Simulation summary

formula	symmetry	case	theory	aggregate shear-wave velocity V_S [km/s]	elastic Debye temperature θ_D [K]
cubic ordered Rb0.5K0.5MgF3	Fm-3m	-	PET-OMAD-S (machine-learned potential)	3.523	493.9
trigonal BaAlGeH	P3m1	-1.6% uniaxial strain along [0001]	PBEsol	2.920	350.2
rhombohedral Ba2NH	R-3m	-1% biaxial strain in the (0001) plane	PBEsol	2.031	236.7
rhombohedral RbYS2	R-3m	-0.8% biaxial strain in the (0001) plane	PBEsol	2.784	310.0
cubic ordered LiI0.25Br0.75	Pm-3m	-	LDA	2.228	269.4
cubic ScTi3Ru4	Im-3m	-	PBEsol	3.523	479.8
monoclinic Mg3Zn3S2Se3Te	Pm	-	MACE-MPA-0 (machine-learned potential)	2.235	254.4
trigonal SrGaGeH	P3m1	+0.5% biaxial strain in the (0001) plane	PBEsol	2.862	353.8